Calculated properties

* La6NiAl2 (space group P-62m): r²SCAN elastic stiffness C11 62.9 GPa, elastic stiffness C12 29.1 GPa, elastic stiffness C13 28.1 GPa, elastic stiffness C33 52.5 GPa, elastic stiffness C44 22.9 GPa
* Mg3Ag3Au2 (space group Pmmm): r²SCAN elastic stiffness C44 57.9 GPa, elastic stiffness C55 59.6 GPa, elastic stiffness C66 14.1 GPa
* Ag2SnTeS2 (space group Imm2): r2SCAN+rVV10 and r2SCAN elastic stiffness C11 79.9 GPa, elastic stiffness C12 37.5 GPa, elastic stiffness C13 48.7 GPa, elastic stiffness C22 71.3 GPa, elastic stiffness C23 43.6 GPa, elastic stiffness C33 59.5 GPa
* C12H19Ga (space group P-1): r2SCAN+rVV10 elastic stiffness C11 16.4 GPa, elastic stiffness C12 6.2 GPa, elastic stiffness C13 7.6 GPa, elastic stiffness C22 18.0 GPa, elastic stiffness C23 5.8 GPa, elastic stiffness C33 21.0 GPa
* Sr8PtP2 (space group C2/m): r²SCAN elastic stiffness C44 10.6 GPa, elastic stiffness C55 16.2 GPa, elastic stiffness C66 18.7 GPa, elastic stiffness C15 -4.2 GPa, elastic stiffness C25 2.0 GPa, elastic stiffness C35 1.6 GPa
* YPd2Ga2 (space group I4/mmm): r²SCAN elastic stiffness C11 112 GPa, elastic stiffness C12 100 GPa, elastic stiffness C13 109 GPa, elastic stiffness C33 157 GPa, elastic stiffness C44 44.9 GPa, elastic stiffness C66 25.3 GPa
* Sr6SbP3 (space group P2_1/m): r2SCAN+rVV10 elastic stiffness C11 62.8 GPa, elastic stiffness C12 20.6 GPa, elastic stiffness C13 23.2 GPa, elastic stiffness C22 68.1 GPa, elastic stiffness C23 26.1 GPa, elastic stiffness C33 68.8 GPa
* La3Au2Ge4 (space group C2/m): r²SCAN elastic stiffness C44 46.1 GPa, elastic stiffness C55 46.9 GPa, elastic stiffness C66 48.6 GPa, elastic stiffness C15 -13.1 GPa, elastic stiffness C25 -7.7 GPa, elastic stiffness C35 -16.5 GPa
* C16H15 (space group P-1): r2SCAN+rVV10 elastic stiffness C11 16.9 GPa, elastic stiffness C12 10.4 GPa, elastic stiffness C13 8.2 GPa, elastic stiffness C22 15.3 GPa, elastic stiffness C23 8.0 GPa, elastic stiffness C33 19.2 GPa
* YBi3V4O16 (space group C222): r²SCAN elastic stiffness C11 296 GPa, elastic stiffness C12 90.4 GPa, elastic stiffness C13 91.2 GPa, elastic stiffness C22 142 GPa, elastic stiffness C23 120 GPa, elastic stiffness C33 143 GPa
* Sr2PtO4 (space group Pbam): r²SCAN elastic stiffness C44 43.3 GPa, elastic stiffness C55 52.6 GPa, elastic stiffness C66 48.5 GPa
* Ba2CuTeO6 (space group P-1): r²SCAN elastic stiffness C44 35.2 GPa, elastic stiffness C55 34.0 GPa, elastic stiffness C66 47.2 GPa, elastic stiffness C14 6.4 GPa, elastic stiffness C15 -2.4 GPa, elastic stiffness C16 -0.6 GPa
* MoNiAs2 (space group P6_3/mmc): r²SCAN elastic stiffness C11 254 GPa, elastic stiffness C12 112 GPa, elastic stiffness C13 125 GPa, elastic stiffness C33 294 GPa, elastic stiffness C44 128 GPa
* Nb2CoP (space group P2_1/m): r²SCAN elastic stiffness C11 407 GPa, elastic stiffness C12 152 GPa, elastic stiffness C13 141 GPa, elastic stiffness C22 359 GPa, elastic stiffness C23 169 GPa, elastic stiffness C33 338 GPa
* Cs3Ca2F7 (space group I4/mmm): r²SCAN elastic stiffness C11 90.3 GPa, elastic stiffness C12 21.5 GPa, elastic stiffness C13 22.3 GPa, elastic stiffness C33 75.4 GPa, elastic stiffness C44 12.4 GPa, elastic stiffness C66 20.4 GPa
* Cr2Ti7O17 (space group P-1): r2SCAN+U elastic stiffness C11 327 GPa, elastic stiffness C12 141 GPa, elastic stiffness C13 148 GPa, elastic stiffness C22 397 GPa, elastic stiffness C23 126 GPa, elastic stiffness C33 398 GPa